LDA gives HfO2 [P42/nmc] a unit cell volume (6 atoms) of 63.82 Å³.

r2SCAN gives magnesium gallium selenide (MgGa2Se4) [No. 111] a conventional cell volume (Z = 1) of 177.8 Å³.